Calculated properties

Calculations on LaY₇O₁₂ [I2₁2₁2₁] (at 600 kelvin) with r2SCAN yield a κL along a in a single 100 nm grain of 3.1 W m⁻¹ K⁻¹, an intragrain lattice thermal conductivity along b for a grain size of 100 nm of 2.9 W m⁻¹ K⁻¹ and an intragranular κ_lat along the c axis (grain size 100 nm) of 3.0 W m⁻¹ K⁻¹.

Calculations on Ti3Sn7O20 [Cmmm] (at 300 K) with r2SCAN yield a κL along a in a single 100 nm grain of 9.6 W m⁻¹ K⁻¹, an intragrain lattice thermal conductivity along b for a grain size of 100 nm of 9.1 W m⁻¹ K⁻¹ and an intragranular κ_lat along the c axis (grain size 100 nm) of 9.3 W m⁻¹ K⁻¹.